At the HSE06 with spin–orbit coupling level, conduction-band electrons in TeSe<sub>2</sub> (No. 5) shows a peak thermoelectric power factor per relaxation time at room temperature for a thermopower magnitude of 100 μV/K or more of 3.6 ×10¹⁰ W/(m K² s) and a peak thermoelectric power factor per relaxation time at 600 K for a thermopower magnitude of 100 μV/K or more of 47 ×10¹⁰ W/(m K² s).
According to r2SCAN with spin–orbit coupling, conduction-band electrons in L12 ZrPt<sub>3</sub> (remark: The undoped crystal's own electrons and holes change the coefficient by 10 μV/K or more up to 10²¹ per cm³ at 300 K, up to 10²¹ at 600 K and up to 10²¹ at 900 K, and the second set's often at heavier doping and lower temperature too. Those values hang on the overlap, and on giving electrons and holes the same relaxation time. HSE06 gives these bands no gap) has a maximum PF/τ at room temperature of 4.5 ×10¹⁰ W/(m K² s), a maximum PF/τ at 600 K of 12 ×10¹⁰ W/(m K² s) and a maximum PF/τ at 900 K of 19 ×10¹⁰ W/(m K² s).
At the HSE06 with spin–orbit coupling level, conduction-band electrons in HfZrSeS<sub>5</sub> (No. 6) shows a peak thermoelectric power factor per relaxation time at room temperature for a thermopower magnitude of 100 μV/K or more of 11 ×10¹⁰ W/(m K² s).
At the HSE06 with spin–orbit coupling level, hole transport in beta-sodium gallate shows a maximum PF/τ at room temperature of 12 ×10¹⁰ W/(m K² s), a maximum PF/τ at 600 K of 18 ×10¹⁰ W/(m K² s) and a maximum PF/τ at 900 K of 17 ×10¹⁰ W/(m K² s).
At the r2SCAN with spin–orbit coupling level, electrons in RbNaS (P4/nmm) shows a maximum PF/τ at room temperature of 2.3 ×10¹⁰ W/(m K² s), a maximum PF/τ at 600 K of 6.3 ×10¹⁰ W/(m K² s) and a maximum PF/τ at 900 K of 11 ×10¹⁰ W/(m K² s).
At the r2SCAN with spin–orbit coupling level, conduction-band electrons in RbSn<sub>2</sub>Cl<sub>5</sub> (No. 140) shows a maximum PF/τ at room temperature of 14 ×10¹⁰ W/(m K² s), a maximum PF/τ at 600 K of 31 ×10¹⁰ W/(m K² s) and a maximum PF/τ at 900 K of 48 ×10¹⁰ W/(m K² s).
At the r2SCAN with spin–orbit coupling level, conduction-band electrons in YMoB<sub>4</sub> (No. 55) (remark: The undoped crystal's own electrons and holes change the coefficient by 10 μV/K or more up to 10¹⁸ per cm³ at 300 K, up to 10¹⁹ at 600 K and up to 10²⁰ at 900 K, and the second set's often at heavier doping and lower temperature too. Those values hang on the gap, and on giving electrons and holes the same relaxation time. r2SCAN usually makes a gap too narrow. HSE06 gives these bands a gap of 0.54 eV) shows a maximum PF/τ at room temperature of 28 ×10¹⁰ W/(m K² s), a maximum PF/τ at 600 K of 62 ×10¹⁰ W/(m K² s) and a maximum PF/τ at 900 K of 81 ×10¹⁰ W/(m K² s).
According to r2SCAN with spin–orbit coupling, electrons in Ba2P7Br (P21/m) has a peak thermoelectric power factor per relaxation time at room temperature for a thermopower magnitude of 100 μV/K or more of 8.0 ×10¹⁰ W/(m K² s).
At the HSE06 with spin–orbit coupling level, hole transport in RbSbO<sub>2</sub> (No. 15) shows a maximum PF/τ at room temperature of 20 ×10¹⁰ W/(m K² s), a maximum PF/τ at 600 K of 31 ×10¹⁰ W/(m K² s) and a maximum PF/τ at 900 K of 38 ×10¹⁰ W/(m K² s).
According to r2SCAN with spin–orbit coupling, hole transport in La<sub>6</sub>Ge<sub>3</sub>S<sub>14</sub> (No. 143) has a maximum PF/τ at room temperature of 5.5 ×10¹⁰ W/(m K² s), a maximum PF/τ at 600 K of 5.8 ×10¹⁰ W/(m K² s) and a maximum PF/τ at 900 K of 4.9 ×10¹⁰ W/(m K² s).
According to r2SCAN with spin–orbit coupling, conduction-band electrons in GeSeS (No. 25) (remark: The undoped crystal's own electrons and holes change the coefficient by 10 μV/K or more up to 10¹⁹ per cm³ at 600 K and up to 10¹⁹ at 900 K, and the second set's often at heavier doping and lower temperature too. Those values hang on the gap, and on giving electrons and holes the same relaxation time. r2SCAN usually makes a gap too narrow. HSE06 gives these bands a gap of 0.92 eV) has a maximum PF/τ at room temperature of 6.9 ×10¹⁰ W/(m K² s), a maximum PF/τ at 600 K of 24 ×10¹⁰ W/(m K² s) and a maximum PF/τ at 900 K of 50 ×10¹⁰ W/(m K² s).
According to HSE06 with spin–orbit coupling, holes in HfZrO4 (P4/nbm) has a maximum PF/τ at room temperature of 59 ×10¹⁰ W/(m K² s), a maximum PF/τ at 600 K of 100 ×10¹⁰ W/(m K² s) and a maximum PF/τ at 900 K of 130 ×10¹⁰ W/(m K² s).
At the r2SCAN with spin–orbit coupling level, conduction-band electrons in indium monotelluride-I (remark: The undoped crystal's own electrons and holes change the coefficient by 10 μV/K or more up to 10¹⁹ per cm³ at 300 K, up to 10²⁰ at 600 K and up to 10²⁰ at 900 K, and the second set's often at heavier doping and lower temperature too. Those values hang on the overlap, and on giving electrons and holes the same relaxation time. r2SCAN can close a real gap. HSE06 gives these bands a gap of 0.15 eV) shows a peak thermoelectric power factor per relaxation time at room temperature for a thermopower magnitude of 100 μV/K or more of 8.1 ×10¹⁰ W/(m K² s) and a peak thermoelectric power factor per relaxation time at 600 K for a thermopower magnitude of 100 μV/K or more of 36 ×10¹⁰ W/(m K² s).
According to HSE06 with spin–orbit coupling, hole transport in ZrSi<sub>2</sub>O<sub>6</sub> (No. 15) has a maximum PF/τ at room temperature of 14 ×10¹⁰ W/(m K² s), a maximum PF/τ at 600 K of 23 ×10¹⁰ W/(m K² s) and a maximum PF/τ at 900 K of 25 ×10¹⁰ W/(m K² s).
According to r2SCAN with spin–orbit coupling, conduction-band electrons in MgZn<sub>2</sub>F<sub>6</sub> (No. 162) has a maximum PF/τ at room temperature of 3.0 ×10¹⁰ W/(m K² s), a maximum PF/τ at 600 K of 8.3 ×10¹⁰ W/(m K² s) and a maximum PF/τ at 900 K of 15 ×10¹⁰ W/(m K² s).
At the r2SCAN with spin–orbit coupling level, hole transport in Bi<sub>2</sub>GeSe<sub>4</sub> (No. 160) (remark: The undoped crystal's own electrons and holes change the coefficient by 10 μV/K or more up to 10¹⁹ per cm³ at 300 K, up to 10²⁰ at 600 K and up to 10²⁰ at 900 K, and the second set's often at heavier doping and lower temperature too. Those values, of which some even have their sign reversed, hang on the overlap, and on giving electrons and holes the same relaxation time. r2SCAN can close a real gap. HSE06 gives these bands a gap of 0.03 eV) shows a maximum PF/τ at room temperature of 6.6 ×10¹⁰ W/(m K² s), a maximum PF/τ at 600 K of 12 ×10¹⁰ W/(m K² s) and a maximum PF/τ at 900 K of 14 ×10¹⁰ W/(m K² s).
According to r2SCAN with spin–orbit coupling, conduction-band electrons in SiPN<sub>3</sub> (No. 4) has a maximum PF/τ at room temperature of 18 ×10¹⁰ W/(m K² s), a maximum PF/τ at 600 K of 60 ×10¹⁰ W/(m K² s) and a maximum PF/τ at 900 K of 100 ×10¹⁰ W/(m K² s).
At the HSE06 with spin–orbit coupling level, conduction-band electrons in Ba<sub>2</sub>P<sub>2</sub>TeO<sub>9</sub> (No. 2) shows a maximum PF/τ at room temperature of 6.8 ×10¹⁰ W/(m K² s), a maximum PF/τ at 600 K of 12 ×10¹⁰ W/(m K² s) and a maximum PF/τ at 900 K of 13 ×10¹⁰ W/(m K² s).
At the r2SCAN with spin–orbit coupling level, hole transport in BiInSe<sub>2</sub> (No. 160) (remark: The undoped crystal's own electrons and holes change the coefficient by 10 μV/K or more up to 10¹⁸ per cm³ at 300 K, up to 10¹⁹ at 600 K and up to 10²⁰ at 900 K, and the second set's often at heavier doping and lower temperature too. Those values hang on the gap, and on giving electrons and holes the same relaxation time. r2SCAN usually makes a gap too narrow. HSE06 gives these bands a gap of 0.20 eV) shows a peak thermoelectric power factor per relaxation time at room temperature for a thermopower magnitude of 100 μV/K or more of 20 ×10¹⁰ W/(m K² s).
According to HSE06 with spin–orbit coupling, hole transport in β-zirconium diiodide has a peak thermoelectric power factor per relaxation time at room temperature for a thermopower magnitude of 100 μV/K or more of 7.7 ×10¹⁰ W/(m K² s).
According to HSE06 with spin–orbit coupling, hole transport in CuCd<sub>2</sub>GaS<sub>4</sub> (No. 8) has a maximum PF/τ at room temperature of 10 ×10¹⁰ W/(m K² s), a maximum PF/τ at 600 K of 23 ×10¹⁰ W/(m K² s) and a maximum PF/τ at 900 K of 36 ×10¹⁰ W/(m K² s).
According to HSE06 with spin–orbit coupling, hole transport in AgIn<sub>3</sub>P<sub>2</sub>Te<sub>2</sub> (No. 115) has a maximum PF/τ at room temperature of 23 ×10¹⁰ W/(m K² s), a maximum PF/τ at 600 K of 45 ×10¹⁰ W/(m K² s) and a maximum PF/τ at 900 K of 61 ×10¹⁰ W/(m K² s).
At the HSE06 with spin–orbit coupling level, hole transport in SrSn<sub>2</sub>O<sub>3</sub> (No. 54) shows a peak thermoelectric power factor per relaxation time at room temperature for a thermopower magnitude of 100 μV/K or more of 5.2 ×10¹⁰ W/(m K² s).
According to HSE06 with spin–orbit coupling, electrons in SrAu2O4 (I41/a) has a maximum PF/τ at room temperature of 8.1 ×10¹⁰ W/(m K² s), a maximum PF/τ at 600 K of 16 ×10¹⁰ W/(m K² s) and a maximum PF/τ at 900 K of 19 ×10¹⁰ W/(m K² s).